Simulation summary

According to HSE06+SOC, n-type carriers in Ba3TiSn2O9 (P-3m1, no. 164) has a maximum power factor divided by relaxation time at 300 K with a Seebeck coefficient magnitude of at least 100 μV/K of 2.4 ×10¹⁰ W/(m K² s) and a maximum power factor divided by relaxation time at 600 K with a Seebeck coefficient magnitude of at least 100 μV/K of 6.2 ×10¹⁰ W/(m K² s).

At the HSE06+SOC level, n-type carriers in ZnInGaTe2Se2 (C2, no. 5) shows a maximum power factor divided by relaxation time at 900 K with a Seebeck coefficient magnitude of at least 100 μV/K of 19 ×10¹⁰ W/(m K² s).

According to HSE06+SOC, n-type carriers in KInTe2 (I4/mcm, no. 140) has a peak thermoelectric power factor per relaxation time at 300 K of 13 ×10¹⁰ W/(m K² s), a peak thermoelectric power factor per relaxation time at 600 K of 32 ×10¹⁰ W/(m K² s) and a peak thermoelectric power factor per relaxation time at 900 K of 49 ×10¹⁰ W/(m K² s).

At the r2SCAN+SOC level, holes in AgCd2GaSe4 (Pm) (remark: The undoped crystal's own electrons and holes change the coefficient by 10 μV/K or more up to 10²⁰ per cm³ at 300 K, up to 10²⁰ at 600 K and up to 10²⁰ at 900 K, and the second set's often at heavier doping and lower temperature too. Those values, of which some even have their sign reversed, hang on the gap, and on giving electrons and holes the same relaxation time. r2SCAN usually makes a gap too narrow. HSE06 gives these bands a gap of 0.02 eV) shows a peak thermoelectric power factor per relaxation time at 300 K of 11 ×10¹⁰ W/(m K² s), a peak thermoelectric power factor per relaxation time at 600 K of 16 ×10¹⁰ W/(m K² s) and a peak thermoelectric power factor per relaxation time at 900 K of 16 ×10¹⁰ W/(m K² s).

At the HSE06+SOC level, p-type conduction in LiYMo2O8 (P-1, no. 2) (remark: The holes are so heavy that they may hop rather than move in bands, which the calculation assumes) shows a peak thermoelectric power factor per relaxation time at 300 K of 13 ×10¹⁰ W/(m K² s), a peak thermoelectric power factor per relaxation time at 600 K of 20 ×10¹⁰ W/(m K² s) and a peak thermoelectric power factor per relaxation time at 900 K of 22 ×10¹⁰ W/(m K² s).

At the r2SCAN+SOC level, n-type carriers in ordered Ba1.5Sr0.5YSbO6 (R3, no. 146) shows a peak thermoelectric power factor per relaxation time at 300 K of 9.2 ×10¹⁰ W/(m K² s), a peak thermoelectric power factor per relaxation time at 600 K of 27 ×10¹⁰ W/(m K² s) and a peak thermoelectric power factor per relaxation time at 900 K of 41 ×10¹⁰ W/(m K² s).

At the r2SCAN+SOC level, n-type carriers in CsK2Sb (Fm-3m, no. 225) shows a peak thermoelectric power factor per relaxation time at 300 K of 10 ×10¹⁰ W/(m K² s), a peak thermoelectric power factor per relaxation time at 600 K of 28 ×10¹⁰ W/(m K² s) and a peak thermoelectric power factor per relaxation time at 900 K of 50 ×10¹⁰ W/(m K² s).

According to HSE06+SOC, p-type conduction in CsGa7 (R-3m, no. 166) has a peak thermoelectric power factor per relaxation time at 300 K of 0.13 ×10¹⁰ W/(m K² s), a peak thermoelectric power factor per relaxation time at 600 K of 0.15 ×10¹⁰ W/(m K² s) and a peak thermoelectric power factor per relaxation time at 900 K of 0.073 ×10¹⁰ W/(m K² s).

According to HSE06+SOC, n-type carriers in ZnGaAlTeSe3 (P1, no. 1) has a peak thermoelectric power factor per relaxation time at 300 K of 7.1 ×10¹⁰ W/(m K² s), a peak thermoelectric power factor per relaxation time at 600 K of 25 ×10¹⁰ W/(m K² s) and a peak thermoelectric power factor per relaxation time at 900 K of 49 ×10¹⁰ W/(m K² s).